Simulation summary

- luzonite-type In0.25Ga0.75P, at 300 K: DFT-r2SCAN median mean free path of heat-carrying phonons 650 nm, median group velocity of heat-carrying phonons 2.9 km/s, median lifetime of heat-carrying phonons 230 ps
- Cs3NaIrO4 (cesium sodium iridium oxide) (C2/c): DFT-r2SCAN E_above_hull 0.0 meV per atom, cohesive energy per atom 3.78 eV per atom, density 5.50 g/cm3, energy of formation including the spin-orbit interaction -1.386 eV per atom
- SrAs2O6 (P-31m), missing arsenic atom (v_As): r2SCAN with HSE06 band edges number of unpaired electrons (q = 0) 1, number of unpaired electrons (q = -1) 0.00, number of unpaired electrons (q = -2) 1, number of unpaired electrons (q = -3) 0.00
- rhombohedral Al4C3 (R-3m), at 300 K: DFT-r2SCAN phononic part of the thermal conductivity for heat flow along the crystallographic a axis 29 W/m·K, lattice thermal conductivity κl in the b direction 29 W/m·K, lattice part of the thermal conductivity along c 28 W/m·K
- Ir2Co3Rh (Pmm2): MACE-MPA-0 (machine-learned potential) (remark: without LO-TO splitting) highest optical phonon frequency at Γ 213 cm-1
- Ba3InO (Pm-3m): r2SCAN+rVV10 EFG tensor eigenvalue Vzz for Ba -13.8 ×10²¹ V/m², EFG asymmetry parameter η at the Ba site 0.00, unsigned quadrupole coupling constant (QCC) of Ba 78.9 MHz, maximum barium nuclear quadrupole resonance (NQR) frequency 39.4 MHz, EFG tensor eigenvalue Vzz for In 0.00 ×10²¹ V/m², EFG tensor eigenvalue Vzz for O 0.00 ×10²¹ V/m²
- Sr2CaSn5 (Cmcm): DFT-r2SCAN shear modulus G 20.4 GPa, Young's modulus E 51.8 GPa, Poisson ratio 0.27, density 5.50 g/cm3, K 37.0 GPa, universal elastic anisotropy index 0.15
- CsRbHCl (R3m), -0.8% biaxial strain in the (0001) plane: MS-PBEl E_strained − E_unstrained 0.332 meV per atom, ⟨σ∥⟩ (tension positive) -0.148 GPa